compound; space group; method; result
NbWRuCo5 intermetallic; Pmm2, #25; DFT (r2SCAN); cell volume V (8 atoms) 95.99 Å³
Sc2TaAl9 intermetallic; P4/mmm, #123; DFT (r2SCAN); "cell volume 198.7 Å³; number of atoms in the cell 12"
LaRuIrGa2; I-4m2; hybrid DFT (HSE06); "unit-cell volume 188.2 Å³; number of atoms in the cell 10"
MgHfPd2 intermetallic; P4/mmm, #123; rVV10; "volume of the unit cell 71.75 Å³; number of atoms in the cell 4"
Pt6SeS5Te6; P31m, #157; r²SCAN+D3(BJ); "conventional cell volume 380.9 Å³; number of formula units Z 1; volume per atom 21.16 Å³"
10H-zinc sulphide; -; Stillinger-Weber (force field); "cell volume V 395.0 Å³; number of formula units Z 10; volume per atom 19.75 Å³"
ZrIn2Al intermetallic; I4/mmm, #139; DFT-PBEsol; unit-cell volume (Z = 2) 161.4 Å³
MoPd2 intermetallic; R-3m, #166; DFT (r2SCAN); "volume of the unit cell (hexagonal axes) 135.5 Å³; number of formula units Z 3"
ZrHfO4; Cmmm; DFT (LDA); "unit cell volume 147.5 Å³; number of formula units Z 2"
LaPdF6 (lanthanum palladium fluoride); P-1, #2; DFT (r2SCAN); conventional cell volume (Z = 1) 108.4 Å³
GaAl5P3Sb3; Pmm2; PET-OMAD-S (machine-learned potential); "unit cell volume 291.0 Å³; number of formula units Z 1"
IrNiGeSi; Pmc2_1, #26; r²SCAN+rVV10; "unit cell volume 109.7 Å³; number of atoms in the cell 8"
zinc-blende gallium antimonide; F-43m, #216; DFT-PBEsol; "unit cell volume (8 atoms) 228.6 Å³; volume per atom 28.58 Å³"
Co2TaSbO6; R3, #146; r²SCAN+U+rVV10; "unit cell volume (hexagonal axes) 348.3 Å³; number of formula units Z 3; volume per atom 11.61 Å³"
Ba3Ti2O6(O2); P1, #1; DFT (r2SCAN); "conventional cell volume 190.5 Å³; number of formula units Z 1"
SnPb2CGe2; I-4m2, #119; MS-B86bl; unit-cell volume (Z = 2) 320.5 Å³
CaPd2Au4; I4/mmm; MACE-MPA-0 (machine-learned potential); "conventional cell volume 268.3 Å³; number of formula units Z 2"
Sn5S2SeTe2; I4mm; DFT-PBE; unit-cell volume (20 atoms) 593.0 Å³
Zn3TeS2; P31; r²SCAN+rVV10; volume of the unit cell (18 atoms) 395.8 Å³
SrCa3Si8 (strontium calcium silicide); C222, #21; DFT-PBEsol; "conventional cell volume 497.4 Å³; number of formula units Z 2"
Re4PS8Br2; P-1; vdW-DF-cx; "unit-cell volume 654.3 Å³; number of atoms in the cell 30"
PdIn2Sn2 intermetallic; I4mm, #107; DFT-PBEsol; "cell volume V 227.0 Å³; number of formula units Z 2"
Na4In4Po3Te; Cm; DFT-PBEsol; "unit cell volume 785.5 Å³; number of atoms in the cell 24"
InGaS3 (indium gallium sulfide); R3m, #160; r²SCAN+rVV10; unit cell volume (hexagonal axes, 15 atoms) 328.8 Å³